r2SCAN+rVV10 with HSE06 band edges gives I4mm Pb2ZrTiO6(110) [perovskite (100)] on F-43m TiPtGe(100) a valence band offset Ev(Pb2ZrTiO6) − Ev(TiPtGe) of -2.47 eV.

r2SCAN+rVV10 with HSE06 band edges predicts that cubic CsH(111) on a tetragonal Bi2O2Se(101) substrate has a valence band offset Ev(CsH) − Ev(Bi2O2Se) of -0.572 eV and a conduction band offset Ec(CsH) − Ec(Bi2O2Se) of 1.70 eV.

r2SCAN+rVV10 with HSE06 band edges gives cubic GaSb(110) on a cubic BaF2(110) substrate a valence band offset Ev(GaSb) − Ev(BaF2) of 6.21 eV and a conduction band offset Ec(GaSb) − Ec(BaF2) of -2.01 eV.

r2SCAN+rVV10 with HSE06 band edges gives R-3m GeSb2Te4(0001) on F-43m AlSb(111)A, fit 2 a valence band offset Ev(GeSb2Te4) − Ev(AlSb) of -0.142 eV and a conduction band offset Ec(GeSb2Te4) − Ec(AlSb) of -1.47 eV.

r2SCAN+rVV10 with HSE06 band edges gives cubic K2Se(110) on an orthorhombic InS(100) substrate a valence band offset Ev(K2Se) − Ev(InS) of 0.36 eV and a conduction band offset Ec(K2Se) − Ec(InS) of 1.43 eV.

r2SCAN+rVV10 with HSE06 band edges gives cubic SrTiO3(110) on a tetragonal Pb2ZrTiO6(110) [perovskite (100)] substrate a valence band offset Ev(SrTiO3) − Ev(Pb2ZrTiO6) of -1.72 eV.

r2SCAN+rVV10 with HSE06 band edges gives monoclinic Ta2O5(110) on an orthorhombic MoO3(100) substrate a valence band offset Ev(Ta2O5) − Ev(MoO3) of 2.30 eV and a conduction band offset Ec(Ta2O5) − Ec(MoO3) of 3.78 eV.

r2SCAN+rVV10 with HSE06 band edges gives tetragonal AgYTe2(001) on an orthorhombic Si2N2O(110) substrate a valence band offset Ev(AgYTe2) − Ev(Si2N2O) of 1.42 eV and a conduction band offset Ec(AgYTe2) − Ec(Si2N2O) of -3.79 eV.

r2SCAN+rVV10 with HSE06 band edges predicts that monoclinic Al2O3(100) on a tetragonal AlInAs2(001) [zincblende (100)] substrate has a valence band offset Ev(Al2O3) − Ev(AlInAs2) of -3.47 eV and a conduction band offset Ec(Al2O3) − Ec(AlInAs2) of 1.77 eV.

r2SCAN+rVV10 with HSE06 band edges predicts that trigonal CaZn2P2(0001) on a cubic Si(111) substrate has a valence band offset Ev(CaZn2P2) − Ev(Si) of 0.02 eV and a conduction band offset Ec(CaZn2P2) − Ec(Si) of 0.40 eV.

r2SCAN+rVV10 with dielectric-dependent hybrid r2SCAN band edges gives cubic GaSb(100) on a tetragonal InGaAs2(001) [zincblende (100)] substrate, lattice match 4 (remark: not checked against measurements) a valence band offset Ev(GaSb) − Ev(InGaAs2) of 0.54 eV and a conduction band offset Ec(GaSb) − Ec(InGaAs2) of 0.52 eV.

HSE06 predicts that cubic InAs(110) on a chalcopyrite CuInTe2(110) substrate has a valence band offset Ev(InAs) − Ev(CuInTe2) of -0.31 eV.

r2SCAN+rVV10 with HSE06 band edges predicts that Pmc21 AlInN2(010) [wurtzite (10-10)] on P-3m1 HfS2(0001) has a valence band offset Ev(AlInN2) − Ev(HfS2) of 0.570 eV and a conduction band offset Ec(AlInN2) − Ec(HfS2) of 1.24 eV.

r2SCAN+rVV10 with HSE06 band edges predicts that cubic CuI(110) on a tetragonal ZrO2(001) substrate, lattice match 2 has a valence band offset Ev(CuI) − Ev(ZrO2) of 3.55 eV and a conduction band offset Ec(CuI) − Ec(ZrO2) of 0.418 eV.

r2SCAN+rVV10 with HSE06 band edges gives cubic GeTe(100) on a monoclinic Ga2O3(100) substrate a valence band offset Ev(GeTe) − Ev(Ga2O3) of 3.19 eV and a conduction band offset Ec(GeTe) − Ec(Ga2O3) of -0.69 eV.

r2SCAN+rVV10 with HSE06 band edges predicts that F-43m YPtSb(110) on Fm-3m KH(100) has a valence band offset Ev(YPtSb) − Ev(KH) of 3.88 eV and a conduction band offset Ec(YPtSb) − Ec(KH) of 0.0198 eV.

r2SCAN+rVV10 with HSE06 band edges gives R-3m AgScO2(01-12) on Fm-3m KCl(100) a valence band offset Ev(AgScO2) − Ev(KCl) of 1.71 eV and a conduction band offset Ec(AgScO2) − Ec(KCl) of -1.36 eV.

r2SCAN+rVV10 with HSE06 band edges gives F-43m GaAs(110) on P42/mnm GeO2(110) a valence band offset Ev(GaAs) − Ev(GeO2) of 2.60 eV and a conduction band offset Ec(GaAs) − Ec(GeO2) of 0.16 eV.

r2SCAN+rVV10 predicts that cubic GaSb(110) on a tetragonal InGaSb2(100) [zincblende (110)] substrate (remark: not checked against measurements) has a valence band offset Ev(GaSb) − Ev(InGaSb2) of -0.08 eV and a conduction band offset Ec(GaSb) − Ec(InGaSb2) of 0.36 eV.

r2SCAN+rVV10 with HSE06 band edges gives cubic PbS(100) on a hexagonal BN(0001) substrate a valence band offset Ev(PbS) − Ev(BN) of 2.37 eV.

r2SCAN+rVV10 with HSE06 band edges gives cubic AgCl(110) on a perovskite CaSnO3(100) substrate, lattice match 2 a valence band offset Ev(AgCl) − Ev(CaSnO3) of 0.986 eV and a conduction band offset Ec(AgCl) − Ec(CaSnO3) of -0.863 eV.

r2SCAN+rVV10 with HSE06 band edges gives tetragonal InGaAs2(112) [zincblende (110)] on an orthorhombic Zn2SnO4(010) [spinel (110)] substrate a valence band offset Ev(InGaAs2) − Ev(Zn2SnO4) of 2.21 eV and a conduction band offset Ec(InGaAs2) − Ec(Zn2SnO4) of -0.0446 eV.

r2SCAN+rVV10 with HSE06 band edges predicts that monoclinic MgWO4(010) on an orthorhombic Ba2ZnAs2(010) substrate, lattice match 2 has a valence band offset Ev(MgWO4) − Ev(Ba2ZnAs2) of -4.19 eV and a conduction band offset Ec(MgWO4) − Ec(Ba2ZnAs2) of -0.494 eV.

r2SCAN+rVV10 gives hexagonal ZnO(10-10) on a 4H SiC(11-20) substrate (remark: this method missed its lab check) a valence band offset Ev(ZnO) − Ev(SiC) of -1.39 eV and a conduction band offset Ec(ZnO) − Ec(SiC) of -2.78 eV.